1. AlGaPSb (space group P-4m2): PET-OMAD-S (machine-learned potential) lowest optical phonon at the zone centre (negative if imaginary) 55.54 cm⁻¹, mean linear thermal expansion coefficient at 300 K 6.910 10⁻⁶/K, mean Grüneisen parameter at 300 K 0.847, heat capacity at constant pressure at 300 K 90.36 J/(mol K), entropy at 298.15 K 121.32 J/(mol K)